Computed values

* Fe3Co4Pt in I4/mmm, tetragonal: LDA unit cell volume 177.8 Å³, number of formula units Z 2
* TaNbW2C3 in R3m, rhombohedral: SOGGA unit cell volume (hexagonal axes, 21 atoms) 242.7 Å³